Calculations on GaAlSe2 (R3m) with r2SCAN with spin-orbit coupling yield a VBM spin splitting (r2SCAN) of 0.000 meV, a Rashba parameter at the VBM (r2SCAN) of 0.01 eV Å, a conduction-band-edge spin splitting calculated with r²SCAN of 0.000 meV, a CBM Rashba splitting parameter calculated with r²SCAN of 0.06 eV Å and a r²SCAN single-axis weight of the spin polarisation at the bottom of the conduction band of 88 %.